DFT results

compound	space group	case	method	remark	result
B2 ZrZn	-	-	r²SCAN	-	r2SCAN resistivity of a square wire of width 8 nm at 300 K 93.5 uOhm cm
ordered BeSe0.5S0.5	I-42d	nitrogen-for-sulfur substitution (N_S)	r2SCAN with HSE06 band edges	further charges may be stable	(-/0) acceptor level above the valence band 0.28 eV; (-/0) acceptor level below the conduction band 3.42 eV
Mn7Co5Po2	Amm2	-	r²SCAN	-	ΔE_f -0.12 eV atom⁻¹
NbRh	P2/m	-	r²SCAN	-	4d-projected local density of states at the Fermi level per eV per niobium atom 1.22; 4d-projected local density of states at the Fermi level per eV per rhodium atom 0.51
MnFeCoSi	F-43m	-	r²SCAN	-	mean onsite force constant of the manganese atoms 233 N/m; mean onsite force constant of the iron atoms 201 N/m; mean onsite force constant of the cobalt atoms 205 N/m; mean onsite force constant of the silicon atoms 170 N/m
V3O5F	Pc	-	HSE06	-	theoretical smallest valence-to-conduction band separation at the same k-point 1.71 eV
K2MgCoH6	P-3m1	external pressure of 7.5 GPa	r2SCAN+rVV10	-	density of states within about 0.2 eV of the Fermi energy 0.286 states/eV per atom
TiNb3In10	Amm2	-	r²SCAN	-	volumetric mass density 8.09 g cm⁻³; E_hull (compound itself excluded from the hull) -2 meV per atom; atomisation energy per atom 3.59 eV atom⁻¹; D(E_F) 0.49 per eV per atom
YTiZr6Cu4	I4mm	-	PBEsol	-	mean atomic volume 18.7 A^3/atom
ZrMoO5 (100) surface	C2/c	-	r²SCAN	-	surface energy per unit area 0.49 J/m^2
InAlS3	Cc	-	HSE06	-	ΔE_f -0.92 eV atom⁻¹
a-ZrPbTiOx (Zr:Pb:Ti = 53:24:23)	-	-	r²SCAN	a learned potential made the glass	low-frequency dielectric constant 23.3